DFT results

compound & space group & theory & K$_{0}$ [GPa] \\
\hline
PaO$_{2}$I & Cmcm, No. 63 & r2SCAN+rVV10 & 50 \\
ScPt$_{6}$Al & P4/mmm, No. 123 & DFT (r2SCAN) & 232 \\
MnPd3 & I4/mmm & DFT (r2SCAN) & 160 \\
La2AgGa3 & Fmmm & DFT (r2SCAN) & 68 \\